orthorhombic SrLaVO4 (space group Cmmm) was studied in MACE-MPA-0 (machine-learned potential), where its cell volume V equals 389.8 Å³, its number of atoms in the cell equals 28 and its volume per atom equals 13.92 Å³.